DFT results

SevenNet-0 (machine-learned potential) gives Sr2MgNiIn6 (P-3m1) a mean atomic volume of 26.4 Å³/atom.
r²SCAN predicts that Nb2CAs MAX phase (P63/mmc) has a R(450 nm) of 46 %, a R(550 nm) of 52 %, a R(633 nm) of 56 % and a R(650 nm) of 56 %.
r2SCAN+rVV10 predicts that In2Al3As5 (Pmn21) has a density ρ of 4.60 g/cm³, a ΔE vs. competing phases of 18 meV atom⁻¹ and a cohesive energy of 3.67 eV/atom.
HSE predicts that Zn on the S site (Zn_S) in zinc sulfide (P3m1) (site 1b at 1/3 2/3 0.84) has a (2+/+) defect level above the top of the valence band of 1.80 eV, a (2+/+) defect level below the bottom of the conduction band of 1.59 eV, a (+/0) defect level above the top of the valence band of 2.00 eV, a (+/0) defect level below the bottom of the conduction band of 1.39 eV, a (0/−) defect level above the top of the valence band of 2.95 eV and a (0/−) defect level below the bottom of the conduction band of 0.43 eV.
r²SCAN predicts that Na2EuO3 (C2/c) has a distance to the convex hull of 11 meV atom⁻¹, a cohesive energy of 4.25 eV/atom and a density ρ of 4.94 g/cm³.
r²SCAN gives LaPdAuGa2 (P4/nmm) a width of the hyperbolic region of 0.00 eV and an average interband ε₂ between 800 and 2500 nm of 48.
r²SCAN predicts that InAl2As3 (Imm2) (at 2 GPa) (remark: without LO-TO splitting) has a maximum zone-center phonon frequency (no LO-TO splitting) of 370 cm-1.
r2SCAN with HSE06 band edges gives Ni on Sn's site in Ag2ZnSnS4 (I-42m) a number of unpaired electrons per defect of charge +1 of 3, a number of unpaired electrons per defect of charge 0 of 4 and a number of unpaired electrons per defect of charge -1 of 3.
r2SCAN with HSE06 band edges predicts that interstitial Sn (Sn_i) in LiNbO3-type magnesium metastannate (in the growth that favours it most) (remark: further charges may be stable) has a defect formation energy of the +4 charge state for E_F at the valence band edge of -8.19 eV.
r2SCAN with HSE06 band edges predicts that Mg on Y's site in Gd2S3-type Y2O3 (Pnma) (site 4c at 0.18 0.25 0.2) has a 0–0 transition energy for electron capture starting from charge state 0 of 3.49 eV, an E_rel (e⁻ capture at q = 0) of 1.39 eV, an avg. phonon energy (e⁻ capture at q = 0) of 58 meV, a lower bound on the Huang–Rhys factor S for electron capture in charge state 0 of 23.8, a classical electron capture barrier ΔE_b (initial charge 0) of 0.80 eV and a free-to-bound emission peak (radiative electron capture, initial q = 0) of 2.10 eV.
r²SCAN gives Gd2O2(SO4) (C2/c) a total magnetic moment per atom of 0.00 μ_B/atom.
HSE12s gives the (010) facet of Nb2Ni2GeSi (Pmc21) (14.2 Å film) a calculated band gap E_g of 0.00 eV.
r2SCAN+rVV10 gives C4H6N2O6 (P-1) an elastic shear modulus of 8.9 GPa, a Young's modulus E of 23.4 GPa, a Poisson ratio of 0.31, a density ρ of 1.90 g/cm³, a hydrostatic bulk modulus of 17.2 GPa and a universal elastic anisotropy index of 6.0.
r2SCAN and r2SCAN+rVV10 predicts that Ag2GaAlSe4 (I-4) (remark: signs depend on the cell's orientation) has a Pockels coefficient r41 of -3.13 pm/V, a Pockels coefficient r63 of -2.84 pm/V, a Pockels coefficient r13 of 0.62 pm/V and a Pockels coefficient r51 of 0.58 pm/V.
r²SCAN predicts that Ni2RhPt (I-4m2) has a formation energy of -0.06 eV/atom.
r2SCAN shifted to the HSE06 gap predicts that perovskite LaZrO2N has a n (E ∥ a, λ = 589 nm) of 2.40, a n_b(589 nm) of 2.64 and a n_c(589 nm) of 2.47.